1. ordered LiTa0.25Nb0.75O3 [R3, #146], W atom occupying a Nb lattice site (WNb), 3a site at (0, 0, 0.11): HSE06 full width at half maximum of the emission band at 300 K for hole capture at charge 0 0.72 eV
2. Li8Nb2O9 [P-1, #2], Co atom occupying a Li lattice site (CoLi), crystallographic site 2i, (x, y, z) = (0.29, 0.63, 0.05): r2SCAN with HSE06 band edges (remark: further charges may be stable) full width at half maximum of the emission band at 300 K for hole capture at charge 0 0.68 eV
3. β-GaS [P63/mmc], interstitial H: r2SCAN+rVV10 with HSE06 band edges free-to-bound emission linewidth at 300 K (electron capture in charge state 0) 0.34 eV
4. BaPr2Sc2O7 [P42/mnm, #136], Pr vacancy (VPr): r2SCAN with HSE06 band edges (remark: further charges may be stable) free-to-bound emission linewidth at 300 K (electron capture in charge state -2) 0.68 eV
5. sinoite (Si2ON2), H atom occupying an O lattice site (HO): DD-RSH-CAM (remark: further charges may be stable) full width at half maximum of the emission band at 300 K for hole capture at charge 0 0.72 eV
6. HfO2 [Pca21], B on Hf's site: r2SCAN with HSE06 band edges free-to-bound emission linewidth at 300 K (electron capture in charge state 0) 0.69 eV
7. Sr3W2O9 [C2/c], V on W's site: r2SCAN with HSE06 band edges (remark: further charges may be stable) free-to-bound emission linewidth at 300 K (electron capture in charge state 0) 0.80 eV
8. BaGeTeO6 [P312, #149], O self-interstitial (O_i): r2SCAN with HSE06 band edges free-to-bound emission linewidth at 300 K (electron capture in charge state +1) 0.83 eV
9. HfGeO4 [I41/a, #88], Nb atom occupying a Hf lattice site (NbHf): HSE06 full width at half maximum of the emission band at 300 K for hole capture at charge 0 0.63 eV
10. CaGa2Se4 [Fddd, #70], Ga vacancy (VGa), Wyck. 32h, x/a = 0.08, y/b = 0.3, z/c = 0.25: r2SCAN with HSE06 band edges (remark: further charges may be stable) free-to-bound emission linewidth at 300 K (electron capture in charge state -2) 0.38 eV
11. ordered Sn0.25Ge0.75O2 [Immm, #71], O self-interstitial (O_i): HSE06 free-to-bound emission linewidth at 300 K (electron capture in charge state +1) 0.79 eV
12. Ba2TiSnO6 [Fm-3m, #225], Ba vacancy (VBa): r2SCAN with HSE06 band edges free-to-bound emission linewidth at 300 K (electron capture in charge state -1) 0.58 eV
13. α-AgGaO2, Ga self-interstitial (Ga_i): HSE06 (remark: further charges may be stable) free-to-bound emission linewidth at 300 K (electron capture in charge state +2) 0.42 eV
14. Sr2ZrO4 [Pbam, #55], O vacancy (VO), Wyckoff position 4g (0.21, 0.05, 0): r2SCAN with HSE06 band edges (remark: further charges may be stable) full width at half maximum of the emission band at 300 K for hole capture at charge +1 0.61 eV
15. Ga4TiO8 [C2/m, #12], Cl atom occupying an O lattice site (ClO), crystallographic site 4i, (x, y, z) = (0.44, 0, 0.08): r2SCAN with HSE06 band edges (remark: further charges may be stable) full width at half maximum of the emission band at 300 K for hole capture at charge 0 0.62 eV
16. ordered Hf0.5Zr0.5O2 [P21, #4], O vacancy (VO), 2a site at (0.43, 0.14, 0.37): r2SCAN with HSE06 band edges (remark: further charges may be stable) full width at half maximum of the emission band at 300 K for hole capture at charge +1 0.61 eV
17. Ag2CdSiSe2S2 [C2], Ni on Cd's site: r2SCAN with HSE06 band edges full width at half maximum of the emission band at 300 K for hole capture at charge -1 0.32 eV
18. spodumene (LiAlSi2O6), Li-on-Al antisite defect (LiAl): r2SCAN with HSE06 band edges (remark: further charges may be stable) free-to-bound emission linewidth at 300 K (electron capture in charge state -1) 0.89 eV
19. Zr3O3N2 [Cm], Al on Zr's site, site 2a at 0.72 0 0.87: r2SCAN with HSE06 band edges (remark: further charges may be stable) free-to-bound emission linewidth at 300 K (electron capture in charge state 0) 0.60 eV
20. rhombohedral LaOF [R-3m, #166], O vacancy (VO): r2SCAN with HSE06 band edges (remark: further charges may be stable) full width at half maximum of the emission band at 300 K for hole capture at charge +1 0.63 eV
21. ZnGa3ON3 [P1, #1], Mn atom occupying a Zn lattice site (MnZn), 1a site at (0.49, 0.5, 0.5): r2SCAN with HSE06 band edges full width at half maximum of the emission band at 300 K for hole capture at charge 0 0.46 eV
22. IrF3 [R-3c], F vacancy: r2SCAN with HSE06 band edges (remark: further charges may be stable) full width at half maximum of the emission band at 300 K for hole capture at charge -1 0.24 eV
23. monoclinic Ga2S3, Ga self-interstitial (Ga_i): r2SCAN with HSE06 band edges (remark: further charges may be stable) full width at half maximum of the emission band at 300 K for hole capture at charge +2 0.51 eV
24. hexagonal BN, Co atom occupying a B lattice site (CoB): HSE06 free-to-bound emission linewidth at 300 K (electron capture in charge state +1) 0.53 eV
25. CaGaO(BO3) [Ccc2], Mg on Ga's site: r2SCAN with HSE06 band edges (remark: further charges may be stable) free-to-bound emission linewidth at 300 K (electron capture in charge state 0) 0.72 eV
26. NaZnP [P4/nmm, #129], O atom occupying a P lattice site (OP): r2SCAN with HSE06 band edges (remark: further charges may be stable) full width at half maximum of the emission band at 300 K for hole capture at charge -1 0.35 eV
27. ordered CdSn0.5Si0.5P2 [I-4, #82], Si vacancy (VSi): r2SCAN with HSE06 band edges free-to-bound emission linewidth at 300 K (electron capture in charge state +1) 0.23 eV
28. bridgmanite (MgSiO3), F atom occupying an O lattice site (FO), 4c position, (x, y, z) = (0.47, 0.25, 0.6): r2SCAN with HSE06 band edges (remark: further charges may be stable) full width at half maximum of the emission band at 300 K for hole capture at charge -1 1.02 eV
29. ordered CdTe0.75Se0.25 [Pmm2, #25], Te-on-Cd antisite defect (TeCd), 1a site at (0, 0, 0): r2SCAN+rVV10 with HSE06 band edges (remark: further charges may be stable) free-to-bound emission linewidth at 300 K (electron capture in charge state +1) 0.35 eV
30. monoclinic ZrO2 [P21/c, #14], interstitial Ti atom (Ti_i): HSE06 free-to-bound emission linewidth at 300 K (electron capture in charge state +4) 0.74 eV
31. Sr2MgTeO6 [C2/m, #12], Li atom occupying a Mg lattice site (LiMg): r2SCAN with HSE06 band edges free-to-bound emission linewidth at 300 K (electron capture in charge state 0) 0.73 eV
32. TmAcWO6 [P312, #149], Zr atom occupying an Ac lattice site (ZrAc): r2SCAN with HSE06 band edges (remark: further charges may be stable) full width at half maximum of the emission band at 300 K for hole capture at charge 0 0.71 eV